When zircon-type LaVO4 is calculated with r²SCAN, the O rms displacement ⟨u²⟩^(1/2) per Cartesian component at 0 K is 6.3 pm, the O rms displacement ⟨u²⟩^(1/2) per Cartesian component at room temperature is 10.7 pm, the V rms displacement ⟨u²⟩^(1/2) per Cartesian component at 0 K is 3.9 pm, the V rms displacement ⟨u²⟩^(1/2) per Cartesian component at room temperature is 7.8 pm, the La rms displacement ⟨u²⟩^(1/2) per Cartesian component at 0 K is 3.3 pm and the La rms displacement ⟨u²⟩^(1/2) per Cartesian component at room temperature is 7.7 pm. When Ga3AlSb4 (P-43m) is calculated with r²SCAN, the Al rms displacement ⟨u²⟩^(1/2) per Cartesian component at 0 K is 5.4 pm, the Al rms displacement ⟨u²⟩^(1/2) per Cartesian component at room temperature is 10.3 pm, the Ga rms displacement ⟨u²⟩^(1/2) per Cartesian component at 0 K is 4.5 pm, the Ga rms displacement ⟨u²⟩^(1/2) per Cartesian component at room temperature is 10.4 pm, the Sb rms displacement ⟨u²⟩^(1/2) per Cartesian component at 0 K is 3.8 pm and the Sb rms displacement ⟨u²⟩^(1/2) per Cartesian component at room temperature is 9.6 pm.